Simulation summary

compound & space group & system & method & result \\
\hline
MgLa2Te4 & R-3m & - & r2SCAN+D3(BJ) & enthalpy of formation -1.50 eV per atom \\
chromium(110) on top of SrO-terminated strontium titanate (001) & - & - & r2SCAN+rVV10 & interlayer distance at the interface 2.34 Å \\
Al3Ag3Ca & P2_1/m, #11 & - & r²SCAN & CIE L* 85; CIE a* -2; b* coordinate in CIELAB colour space -1; C* 2 \\
Y6PdIn2 & P-62m & +2.4% shear strain between [1-100] and [11-20] & r²SCAN & calculated bandgap energy 0.00 eV \\